1. interface of YAl0.25In0.75O3 with SrZrO3, strained to KTa0.75Nb0.25O3 (001): a dielectric-dependent hybrid + SOC (remark: this method failed a lab check: barrier for electrons) electron barrier from the first layer into the second 0.158 eV
2. interface of Hg0.0625Zn0.75Cd0.1875Se with Zn0.8125Cd0.1875S0.5625Se0.4375, strained to GaAs (001): HSE06 + SOC electron barrier from the first layer into the second 0.247 eV, hole barrier from the first layer into the second 0.387 eV, calculated first layer's gap 1.826 eV, calculated second layer's gap 2.460 eV
3. interface of Zn0.375Cd0.625Se with Zn0.5625Cd0.1875Mg0.25Se, strained to InP (001): HSE06 + SOC electron barrier from the first layer into the second 0.450 eV, hole barrier from the first layer into the second 0.181 eV, calculated first layer's gap 1.62 eV, calculated second layer's gap 2.25 eV
4. In0.625Al0.375As0.9375Sb0.0625/In0.625Ga0.375As on InP(110): HSE06 + SOC electron barrier from the first layer into the second -0.407 eV, hole barrier from the first layer into the second -0.0807 eV, calculated first layer's gap 1.04 eV, calculated second layer's gap 0.553 eV
5. interface of Si0.84375Ge0.125Sn0.03125 with Si0.75Ge0.25, strained to Si (001): HSE06 + SOC electron barrier from the first layer into the second 0.0496 eV, hole barrier from the first layer into the second -0.00790 eV, calculated first layer's gap 0.894 eV, calculated second layer's gap 0.935 eV
6. interface of β-Al0.5In0.25Ga1.25O3 with β-AlIn0.25Ga0.75O3, strained to β-Ga2O3 (−201): a dielectric-dependent hybrid + SOC electron barrier from the first layer into the second 0.351 eV, calculated first layer's gap 5.183 eV, calculated second layer's gap 5.746 eV
7. interface of AlAs0.4375Sb0.5625 with GaAs0.5625Sb0.4375, strained to InP (001): HSE06 + SOC electron barrier from the first layer into the second -0.432 eV, hole barrier from the first layer into the second -0.357 eV, calculated first layer's gap 1.480 eV, calculated second layer's gap 0.690 eV
8. In0.6875Al0.3125As/InP on InP(001): HSE06 + SOC electron barrier from the first layer into the second 0.039 eV, hole barrier from the first layer into the second 0.342 eV, calculated first layer's gap 1.003 eV, calculated second layer's gap 1.384 eV